Simulation summary

| Crystal | Symmetry | Theory | Result | measured |
|---|---|---|---|---|
| 4H-SiC | P6$_3$mc | DFT (r2SCAN) | calculated E$_g$ (direct) 3.78 eV | SiC (3C, F-43m): smallest direct gap 6.0 eV (298 K) |
| SrPbF4 | P4/mmm | hybrid DFT (HSE06) | calculated E$_g$ (direct) 6.43 eV; calculated band gap with SOC 5.25 eV; calculated SOC-corrected minimum direct gap 6.04 eV | - |
| CsSnI3 | Pnma | hybrid DFT (HSE06) | calculated E$_g$ (direct) 1.06 eV; calculated band gap with SOC 0.72 eV; calculated SOC-corrected minimum direct gap 0.72 eV | - |
| Ca$_2$TeO$_5$ | C2/c | hybrid DFT (HSE06) | calculated E$_g$ (direct) 4.67 eV; calculated band gap with SOC 4.48 eV; calculated SOC-corrected minimum direct gap 4.68 eV | - |
| Rb2Np2SnSe6 | C2/m | hybrid DFT (HSE06) | calculated E$_g$ (direct) 1.40 eV | - |
| H$_5$BNCl | Cmc2$_1$ | hybrid DFT (HSE06) | calculated E$_g$ (direct) 7.38 eV; calculated band gap with SOC 7.20 eV | - |
| SrYbI2F2 | P4mm | hybrid DFT (HSE06) | calculated E$_g$ (direct) 3.28 eV; calculated band gap with SOC 2.62 eV; calculated SOC-corrected minimum direct gap 2.64 eV | - |
| HgSnSe | R3m | r2SCAN+rVV10 | calculated E$_g$ (direct) 1.61 eV; calculated band gap with SOC 1.38 eV | - |